At the DFT-PBEsol level, Cd6S5Se in P31m shows a θ_D^el of 210.1 K. At the DFT (r2SCAN) level, tetragonal Cu2 P1 Ti1 in I41/amd shows an rms atomic displacement of titanium per Cartesian direction at 0 K of 0.042 angstrom, an rms atomic displacement of copper per Cartesian direction at 0 K of 0.042 angstrom and an rms atomic displacement of phosphorus per Cartesian direction at 0 K of 0.044 angstrom. At the r2SCAN+rVV10 level, RbKMoSe4 in P21/m shows a Rb 4p orbital occupancy per atom of 6.0, an occupied Rb 4p band centre relative to the VBM of -10.53 eV, a K 3p orbital occupancy per atom of 6.0, an occupied K 3p band centre relative to the VBM of -13.31 eV, a Mo 4d orbital occupancy per atom of 5.0 and a Se 4p orbital occupancy per atom of 4.6. According to r2SCAN+rVV10, monoclinic Bi4 S1 Te5 in Cm has a lowest antisite pair formation energy of 1.15 eV. According to DFT (r2SCAN), CuTaMoO6 in P21212 (no spin) has a volume per atom of 11.9 Å³ per atom. According to vdW-DF3-opt1, monoclinic Ca2 Co1 La4 Ni3 in Cm (biaxially strained by -2% in the (001) plane) has an electronic DOS in a window of about ±0.2 eV centered on the Fermi energy of 0.890 states/eV per atom. At the SCAN level, orthorhombic perovskite LaInO3 shows a theoretical band gap E_g of 3.48 eV. According to DFT (r2SCAN), orthorhombic Ce11 In9 Ni4 in Cmmm has a ΔE_f of -0.51 eV/atom. According to r2SCAN+U, NiNb3(PO4)6 in P1 has a ΔE_f of -2.54 eV/atom. According to r2SCAN + SOC, electron transport in orthorhombic Ag1 F5 Ti1 in Immm has a largest ratio of power factor to scattering time at 300 K of 12 ×10¹⁰ W/(m K² s), a largest ratio of power factor to scattering time at 600 K of 23 ×10¹⁰ W/(m K² s) and a largest ratio of power factor to scattering time at 900 K of 31 ×10¹⁰ W/(m K² s). At the DFT (r2SCAN) level, tetragonal Ag1 La2 Ni3 Sb4 in P-4m2 shows a volume per atom of 21.4 Å³ per atom. According to r2SCAN shifted to the HSE06 gap, monoclinic Li1 Se2 Tl1 Zn1 in C2/m has a theoretical absorption onset energy minus bandgap of 0.32 eV, an absorption threshold for vertical transitions at α = 10 μm⁻¹ of 3.04 eV, an optical absorption coefficient for vertical transitions at a wavelength of 589 nm of 0.00 per μm and an ideal solar conversion efficiency of a 0.5 micron thick PV cell without phonon-assisted absorption of 12.8 %.